Formula, Space group, Theory, Result
B2NbNi2, I4/mmm, DFT-r2SCAN, unit cell volume 96.50 Å³; number of atoms in the cell 10
La2NS, R-3m, DFT-PBEsol, "cell volume V (hexagonal axes, 12 atoms) 252.8 Å³"
Zr3In, Pmmm, DFT-PBEsol, cell volume V (4 atoms) 86.97 Å³
Br17Li10Sc3Te, I-4c2, DFT-r2SCAN, cell volume 3107 Å³; number of atoms in the cell 124